Simulation summary

When TlPu(SO4)2 (C2/m) is calculated with r2SCAN, the Pu atomic magnetic moment μ(Pu) is 4.49 μB.

When Sc6FeAl2 (P-62m) is calculated with r2SCAN, the Fe atomic magnetic moment μ(Fe) is -2.14 μB and the Al atomic magnetic moment μ(Al) is -0.05 μB.

We ran r2SCAN on Ti2VAl (Cmcm) and found that its Ti atomic magnetic moment μ(Ti) is -0.16 μB, its V atomic magnetic moment μ(V) is 1.94 μB and its Al atomic magnetic moment μ(Al) is -0.03 μB.

When La5AgPb3 (P63/mcm) is calculated with r2SCAN, the Pb atomic magnetic moment μ(Pb) is -0.06 μB.

We ran r2SCAN on Sc4MgFe (F-43m) and found that its Fe atomic magnetic moment μ(Fe) is 2.07 μB.

When PuHfF6 (Fm-3m) is calculated with r2SCAN, the Pu atomic magnetic moment μ(Pu) is 5.10 μB and the Hf atomic magnetic moment μ(Hf) is 0.03 μB.

We ran r2SCAN on MgZrCu (P-62m) and found that its Zr atomic magnetic moment μ(Zr) is 0.22 μB.

We ran r2SCAN+U on BaPuO4 (Pbcm) and found that its Pu atomic magnetic moment μ(Pu) is 1.87 μB.

We ran r2SCAN+U on Rb2LiPuCl6 (Fm-3m) and found that its Pu atomic magnetic moment μ(Pu) is 4.69 μB.

When Cs3Tl2NpF9 (P-3m1) is calculated with r2SCAN+U, the Np atomic magnetic moment μ(Np) is 2.57 μB.

We ran r2SCAN on CuCo5S8 (F-43m) and found that its Cu atomic magnetic moment μ(Cu) is -0.06 μB.

We ran r2SCAN+rVV10 on CsGaNpBr6 (P312) and found that its Np atomic magnetic moment μ(Np) is 3.00 μB and its Br atomic magnetic moment μ(Br) is -0.03 μB.

When CsBa2Mn2H11 (I4/mmm) is calculated with r2SCAN, the Ba atomic magnetic moment μ(Ba) is 0.03 μB and the Mn atomic magnetic moment μ(Mn) is 2.98 μB.

When Cu3Co4O12 (Im-3) is calculated with r2SCAN+U, the Co atomic magnetic moment μ(Co) is 0.22 μB and the O atomic magnetic moment μ(O) is 0.16 μB.

When Na3Mn2NpS6 (C2/m) is calculated with r2SCAN, the Mn atomic magnetic moment μ(Mn) is 4.13 μB and the Np atomic magnetic moment μ(Np) is 2.97 μB.

We ran r2SCAN on GaCr2Ti2S8 (Imm2) and found that its Cr atomic magnetic moment μ(Cr) is 2.68 μB and its Ti atomic magnetic moment μ(Ti) is 0.45 μB.

When VCoNiRh (Pmmm) is calculated with r2SCAN, the V atomic magnetic moment μ(V) is -1.03 μB, the Co atomic magnetic moment μ(Co) is 1.56 μB, the Ni atomic magnetic moment μ(Ni) is 0.31 μB and the Rh atomic magnetic moment μ(Rh) is 0.31 μB.

When Fe8Co2Ge (C2/m) is calculated with r2SCAN, the Co atomic magnetic moment μ(Co) is 2.01 μB and the Ge atomic magnetic moment μ(Ge) is -0.09 μB.

When zircon-type EuVO4 is calculated with r2SCAN, the Eu atomic magnetic moment μ(Eu) is 5.93 μB.

When RaEuHfZrO6 (F-43m) is calculated with r2SCAN, the Eu atomic magnetic moment μ(Eu) is 6.89 μB.

We ran r2SCAN on Y2FeSi (Amm2) and found that its Fe atomic magnetic moment μ(Fe) is 2.77 μB and its Si atomic magnetic moment μ(Si) is 0.06 μB.

We ran r2SCAN on Ni5InSe8 (F-43m) and found that its In atomic magnetic moment μ(In) is 0.03 μB.

We ran r2SCAN on Ni6InAl (P4/mmm) and found that its Al atomic magnetic moment μ(Al) is -0.03 μB.

We ran r2SCAN on Fe4Ni7Cu (P-1) and found that its Cu atomic magnetic moment μ(Cu) is 0.06 μB.

We ran r2SCAN+rVV10 on CsRb2CuCl5 (Ibam) and found that its Cu atomic magnetic moment μ(Cu) is 0.60 μB.

When LiCrUS4 (Imma) is calculated with r2SCAN, the Cr atomic magnetic moment μ(Cr) is 2.83 μB and the U atomic magnetic moment μ(U) is 1.94 μB.

We ran r2SCAN on HfTiMnFe (F-43m) and found that its Hf atomic magnetic moment μ(Hf) is -0.40 μB, its Ti atomic magnetic moment μ(Ti) is -1.13 μB, its Mn atomic magnetic moment μ(Mn) is 3.12 μB and its Fe atomic magnetic moment μ(Fe) is 2.26 μB.

When Tl2AgMnCl6 (I4/m) is calculated with r2SCAN+U+rVV10, the Ag atomic magnetic moment μ(Ag) is -0.22 μB and the Mn atomic magnetic moment μ(Mn) is 4.14 μB.

When Ca2VO4 (Pbam) is calculated with r2SCAN+U, the V atomic magnetic moment μ(V) is 0.80 μB.

We ran r2SCAN on Co4Ni2Rh3 (C2/m) and found that its Ni atomic magnetic moment μ(Ni) is 0.87 μB.

When Fe6IrGe (P4/mmm) is calculated with r2SCAN, the Ir atomic magnetic moment μ(Ir) is 0.96 μB and the Ge atomic magnetic moment μ(Ge) is -0.07 μB.

When MnNiRhGa (F-43m) is calculated with r2SCAN, the Mn atomic magnetic moment μ(Mn) is 3.77 μB, the Ni atomic magnetic moment μ(Ni) is 0.76 μB and the Rh atomic magnetic moment μ(Rh) is 0.48 μB.